DFT results

K2Sr3Mn2(P2O7)3 (P21) by r2SCAN+U -> energy above hull 6 meV/atom, density 3.36 g/cm³
KrF2(112)/CaZrO3(010) by r2SCAN+rVV10 with HSE06 band edges -> valence offset (film less substrate) -1.31 eV, conduction offset (film less substrate) -2.30 eV
Hf2Rh intermetallic (Fd-3m) by DFT-r2SCAN -> mean Bader charge (Hf) 1.15 e, mean Bader charge (Rh) -2.29 e
KTl2UCl6 (C2/m) by r2SCAN+U -> electron mass (at 3° from the normal to the bc plane) 0.52 m_e, electron mass (along b) 0.64 m_e, electron mass (at 3° from c) 1.1 m_e